DFT results

crystal  space group  functional  result
MgHfTaN3  P63mc  r2SCAN meta-GGA  unit cell volume (12 atoms) 129.8 Å³
Ra2HgGe  Fm-3m  r2SCAN+rVV10  unit cell volume 580.2 Å³; number of formula units Z 4
Ta7Co6  R-3m  EAM (force field)  volume of the unit cell (hexagonal axes, Z = 3) 569.3 Å³
Ba2ZnPBi  Ima2  DFT (PBE)  unit cell volume (20 atoms) 674.4 Å³
Sr2SnS4  Ama2  r2SCAN meta-GGA  conventional cell volume (Z = 4) 765.2 Å³
ZrCu4Ga  F-43m  r2SCAN meta-GGA  unit-cell volume 329.7 Å³; number of atoms in the cell 24; volume per atom 13.74 Å³
Ni2PtSi  P4/mmm  r2SCAN meta-GGA  unit cell volume 47.40 Å³; number of formula units Z 1
SnZnSeTe  P3m1  DFT (PBEsol)  conventional cell volume (4 atoms) 124.7 Å³
Cs3OCl  Pnma  DFT (PBE)  volume of the conventional unit cell 736.8 Å³; number of atoms in the cell 20
Li3TiV2O6  C2/m  r2SCAN meta-GGA  unit cell volume (Z = 2) 213.4 Å³
CrNbHfN3  Imm2  PET-OMat-S (machine-learned potential)  conventional cell volume 127.8 Å³; number of atoms in the cell 12
NiAs-type TiAs  P63/mmc  DFT (PBE)  conventional cell volume (4 atoms) 72.20 Å³